{"formula": "Cr2O3", "sg": "R-3c", "xc": "PBE", "conventional cell volume (hexagonal axes, Z = 6) [Å³]": 291.6}
{"formula": "Pb2SnSSe2", "sg": "Fmm2", "xc": "r2SCAN", "conventional cell volume [Å³]": 668.8, "number of formula units Z": 4}
{"formula": "HgZnS2", "sg": "P3m1", "xc": "PET-OMat-S (machine-learned potential)", "conventional cell volume [Å³]": 468.4, "number of formula units Z": 5}
{"formula": "Be2C3", "sg": "Pnnm", "xc": "PBEsol", "conventional cell volume (10 atoms) [Å³]": 80.72, "volume per atom [Å³]": 8.072}
{"formula": "Ca3Sn2O7", "sg": "Cmc21", "xc": "r²SCAN+rVV10", "conventional cell volume (48 atoms) [Å³]": 620.2}
{"formula": "beta-Mg2Si", "xc": "PBEsol", "conventional cell volume [Å³]": 252.5, "number of formula units Z": 4}
{"formula": "BaSr2InGaSn2", "sg": "Imm2", "xc": "r2SCAN", "conventional cell volume [Å³]": 477.5, "number of formula units Z": 2}
{"formula": "Ni2PdCu9", "sg": "P4/mmm", "xc": "r2SCAN", "conventional cell volume [Å³]": 138.6, "number of formula units Z": 1}
{"formula": "Mo3Zn", "sg": "Pm-3n", "xc": "r2SCAN", "conventional cell volume (8 atoms) [Å³]": 119.7, "volume per atom [Å³]": 14.96}
{"formula": "hexagonal InGaO3", "sg": "P63/mmc", "xc": "PBEsol", "conventional cell volume (Z = 2) [Å³]": 115.5}
{"formula": "NiPtAg4Cu10", "sg": "Pm", "xc": "SevenNet-l3i5 (machine-learned potential)", "conventional cell volume (Z = 1) [Å³]": 219.9, "volume per atom [Å³]": 13.74}
{"formula": "CoNiCu6", "sg": "P4/mmm", "xc": "PBEsol", "conventional cell volume [Å³]": 88.85, "number of atoms in the cell": 8}
{"formula": "CsZn2GaSe4", "sg": "I222", "xc": "PBEsol", "conventional cell volume [Å³]": 472.1, "number of atoms in the cell": 16}
{"formula": "Ga2AlAsSb2", "sg": "P3m1", "xc": "SevenNet-l3i5 (machine-learned potential)", "conventional cell volume [Å³]": 167.0, "number of formula units Z": 1, "volume per atom [Å³]": 27.84}
{"formula": "MnCu6Ge2", "sg": "C2/m", "xc": "r2SCAN", "conventional cell volume (18 atoms) [Å³]": 235.4, "volume per atom [Å³]": 13.08}
{"formula": "ZnCdO2", "sg": "P-6m2", "xc": "r2SCAN", "conventional cell volume [Å³]": 54.10, "number of formula units Z": 1}
{"formula": "RbKO", "sg": "P42/mmc", "xc": "PBEsol", "conventional cell volume [Å³]": 139.8, "number of formula units Z": 2}
{"formula": "MgCaO2", "sg": "Pmmn", "xc": "PBEsol", "conventional cell volume (Z = 2) [Å³]": 92.18}
{"formula": "LaAlSi", "sg": "I41md", "xc": "r2SCAN", "conventional cell volume [Å³]": 275.9, "number of atoms in the cell": 12}
{"formula": "Al2(HPO3)3", "sg": "P63/m", "xc": "r2SCAN", "conventional cell volume [Å³]": 381.8, "number of atoms in the cell": 34}
{"formula": "MgPb", "sg": "P4/mmm", "xc": "LDA", "conventional cell volume [Å³]": 49.27, "number of formula units Z": 1}
{"formula": "Ga2AlAs3", "sg": "I-4m2", "xc": "GFN1-xTB (tight binding)", "conventional cell volume [Å³]": 278.6, "number of atoms in the cell": 12}
{"formula": "LaRuBN", "sg": "P4/nmm", "xc": "r2SCAN", "conventional cell volume [Å³]": 112.6, "number of atoms in the cell": 8, "volume per atom [Å³]": 14.08}
{"formula": "zinc-blende GaP", "sg": "F-43m", "xc": "r2SCAN", "conventional cell volume [Å³]": 161.7, "number of atoms in the cell": 8, "volume per atom [Å³]": 20.22}